First-principles data

formula & symmetry & functional & distance to the convex hull [meV atom⁻¹] & ρ [g cm⁻³] \\
\hline
FePdF6 & R-3 & r²SCAN+U & 45 & 4.55 \\